Simulation summary

Y4Au3Zn in Pmm2 was studied in r2SCAN meta-GGA, where its absorption cross section per particle volume (C_abs/V) for a small sphere immersed in water, 400 to 700 nm equals 32 μm²/μm³ and its absorption cross section per particle volume (C_abs/V) for a small sphere immersed in water, 700 to 1350 nm equals 5.2 μm²/μm³. Within HSE06 + spin-orbit coupling, CrB-type ZrSi is found to have a Seebeck coefficient S_a of the undoped material at 300 K of -6 uV/K, a Seebeck coefficient S_a of the undoped material at 600 K of -13 uV/K, a Seebeck coefficient S_a of the undoped material at 900 K of -21 uV/K, a Seebeck tensor component S_bb at 300 K without doping of -17 uV/K, a Seebeck tensor component S_bb at 600 K without doping of -32 uV/K and a Seebeck tensor component S_bb at 900 K without doping of -45 uV/K. Within r2SCAN meta-GGA, SrPd12P6 in R-3m is found to have a ΔE_f of -0.55 eV per atom. Within HSE06 hybrid DFT, Sm2SiO4Te in Pbcm (remark: 4f levels left out) is found to have a calculated minimum vertical gap between the valence and conduction bands of 2.80 eV, a calculated E_g^SOC of 2.72 eV and a calculated minimum direct band gap with spin-orbit coupling of 2.72 eV. Co4ZnGa5 in P4/mmm was studied in r2SCAN meta-GGA, where its occupation n_4p per Ga atom equals 2.4 and its normalized first moment of the occupied Ga 4p projected density of states about E_F equals -4.71 eV. Within PET-OMAD-S (machine-learned potential), Ta2Mo3W3 in Pmmm (1 + 1 superlattice) is found to have an average volume per atom of 16.0 A^3/atom. Within r2SCAN+U, the (102) surface of LiFe2AlRh2O8 in P43212 is found to have a surface formation energy of 1.74 J m⁻². LiFeI4 in P-42c was studied in r2SCAN+U+rVV10, where its magnetization M equals 0.00 μB per atom.